First-principles data

Calculations on Pt<sub>2</sub>Cu<sub>3</sub> (R-3m) with HSE12s yield a unit cell volume (hexagonal axes) of 202.8 Å³ and a number of atoms in the cell of 15.